DFT results

tetragonal bismuth chloride oxide in P4/nmm by PBE0 (remark: the highest of several in any direction) → LO phonon at Γ 556 cm⁻¹